First-principles data

the Zn₂GeSiN₄ (100) surface (space group #4) (top layer ZnGeN, then N) was studied in r2SCAN, where its theoretical Eg(surface) equals 0.47 eV. Within r2SCAN, the TaRuSrO₆ (112̄2) surface (space group #149) (top layer O, then SrRuTaO₄) is found to have a theoretical Eg(surface) of 0.46 eV. Within r2SCAN+rVV10, the (001) surface of CuZn(OH)3Cl (space group P21/m) (ending in Cl over 3 H) is found to have a theoretical Eg(surface) of 1.57 eV. Within r2SCAN, the monoclinic CsHSO₄ (100) surface (top layer O, then H) is found to have a theoretical Eg(surface) of 6.06 eV. Within r2SCAN, the CaC₂ (310) surface (space group #139) (top layer a half layer of CaC₂, then CaC₂) is found to have a theoretical Eg(surface) of 1.66 eV. Within r2SCAN, the (10-11) surface of Ba2CdB6O12 (space group R-3) (ending in O over O) is found to have a theoretical Eg(surface) of 4.58 eV. Within r2SCAN, the MgTi₂P₃O₁₂ (112̄6) surface (space group #167) (top layer O, then O and 4 O) is found to have a theoretical Eg(surface) of 0.00 eV. Within r2SCAN+rVV10, the (100) surface of AsPO4 (space group Pnma) (ending in O (out of PO) over P (out of PO) and 2 O) is found to have a theoretical Eg(surface) of 4.68 eV. Within r2SCAN, the Zr₇Ba₂O₁₆ (0001) surface (space group #148) (top layer 3 O, then 3 Zr) is found to have a theoretical Eg(surface) of 3.41 eV. Within r2SCAN+U, the beta-CrPO₄ (112) surface (space group #63) (top layer O, then O) is found to have a theoretical Eg(surface) of 1.64 eV. Within r2SCAN+U, the ScFe₂F₉ (011̄1) surface (space group #164) (top layer a half layer of F, then Fe₂ScF₆) is found to have a theoretical Eg(surface) of 2.36 eV. the BaMoO₆Se (011) surface (space group #14) (top layer O, then a half layer of O and O) was studied in r2SCAN, where its theoretical Eg(surface) equals 3.10 eV.